Cu3BiS4 (No. 215) was studied in SOGGA, where its conventional cell volume (8 atoms) equals 155.7 Å³. ZrTa2 (P-3m1) was studied in r²SCAN, where its conventional cell volume (Z = 3) equals 175.0 Å³. Within HSE, RbAgO2 (No. 15) is found to have a conventional cell volume of 356.8 Å³ and a number of formula units Z of 4. Ta2Ge (No. 139) was studied in PET-OMat-S (machine-learned potential), where its conventional cell volume (6 atoms) equals 103.8 Å³. Within MACE-MPA-0 (machine-learned potential), KNaNb2O6 (No. 25) is found to have a conventional cell volume of 134.2 Å³, a number of atoms in the cell of 10 and a volume per atom of 13.42 Å³. Within r²SCAN+rVV10, La9Bi5O5 (P4/n) is found to have a conventional cell volume (Z = 2) of 1043 Å³. Within r²SCAN, Sr4O3(O2) (P4/mmm) is found to have a conventional cell volume of 147.9 Å³ and a number of atoms in the cell of 9. Hf4AlGaS (No. 2) was studied in PET-OMAD-S (machine-learned potential), where its conventional cell volume (Z = 2) equals 260.0 Å³. La2PdGa (No. 51) was studied in r²SCAN, where its conventional cell volume (Z = 2) equals 214.2 Å³. LiIn (Fd-3m) was studied in PBE+D3, where its conventional cell volume (Z = 8) equals 307.5 Å³. Within HSE, BaMg2P2 (No. 164) is found to have a conventional cell volume of 124.9 Å³, a number of atoms in the cell of 5 and a volume per atom of 24.99 Å³. Ag2Mg2TeO6 (C2/m) was studied in r²SCAN+rVV10, where its conventional cell volume equals 298.5 Å³, its number of formula units Z equals 2 and its volume per atom equals 13.57 Å³. NaMnCrCl6 (No. 146) was studied in r²SCAN, where its conventional cell volume (hexagonal axes, Z = 3) equals 611.5 Å³. Hf3Fe2CuSn3 (No. 189) was studied in r²SCAN, where its conventional cell volume equals 161.8 Å³, its number of atoms in the cell equals 9 and its volume per atom equals 17.98 Å³. Sc6ZnGeN8 (No. 111) was studied in vdW-DF2, where its conventional cell volume (Z = 1) equals 234.3 Å³. PtCoGeSi (No. 26) was studied in GGA-PBE, where its conventional cell volume (8 atoms) equals 114.5 Å³. Within GGA-PBEsol, InB3Sb4 (No. 8) is found to have a conventional cell volume (16 atoms) of 341.1 Å³ and a volume per atom of 21.32 Å³. TlGa3O4Cl4 (Fmm2) was studied in SCAN+rVV10, where its conventional cell volume (48 atoms) equals 818.6 Å³. Within r²SCAN, LiMnIr6 (Pmmm) is found to have a conventional cell volume (Z = 1) of 109.8 Å³. Rb2NaInI4 (P2/m) was studied in HSE, where its conventional cell volume equals 361.8 Å³ and its number of atoms in the cell equals 8. Sc2BO2 (No. 166) was studied in r²SCAN, where its conventional cell volume (hexagonal axes, Z = 6) equals 327.3 Å³. Zr2Sn (I4/mcm) was studied in PET-MAD-S 1.6 (machine-learned potential), where its conventional cell volume equals 275.6 Å³ and its number of atoms in the cell equals 12. Within GGA-PBEsol, VTeF2 (No. 123) (remark: not the ground state) is found to have a conventional cell volume (4 atoms) of 76.54 Å³. D022 VPt3 was studied in r²SCANh, where its conventional cell volume equals 117.4 Å³, its number of atoms in the cell equals 8 and its volume per atom equals 14.68 Å³. Within MACE-MPA-0 (machine-learned potential), Sc3RuCoAl4 (No. 174) is found to have a conventional cell volume (9 atoms) of 150.6 Å³. NbTaSi4 (No. 51) was studied in SevenNet-0 (machine-learned potential), where its conventional cell volume equals 180.6 Å³ and its number of atoms in the cell equals 12. Within r²SCAN, CdTi2C (No. 166) is found to have a conventional cell volume (hexagonal axes, 12 atoms) of 179.0 Å³. ZrCo3Ge4 (Pm) was studied in MACE-MPA-0 (machine-learned potential), where its conventional cell volume (8 atoms) equals 118.4 Å³ and its volume per atom equals 14.80 Å³. Within r²SCAN+rVV10, RbAlSb2 (No. 33) is found to have a conventional cell volume (16 atoms) of 577.6 Å³. SrTeF6 (No. 2) was studied in r²SCAN, where its conventional cell volume (16 atoms) equals 256.6 Å³. Tl3Mg (No. 194) was studied in PET-OMAD-S (machine-learned potential), where its conventional cell volume (Z = 2) equals 211.8 Å³. Within r²SCAN, NaCu4P2 (R-3m) is found to have a conventional cell volume (hexagonal axes) of 314.6 Å³ and a number of atoms in the cell of 21.